DFT results

1. CO2 (P42/mnm): HSE06+D3 theoretical E_gap 8.32 eV
2. Na2SiTeO6 (R3, #146): PBEsol lowest optical-branch frequency at the BZ center (negative for an imaginary mode) 185.9 1/cm, mean clamped-ion dielectric constant 3.225, long-wavelength index of refraction (isotropic average) 1.796, refractive index difference n_e − n_o -0.232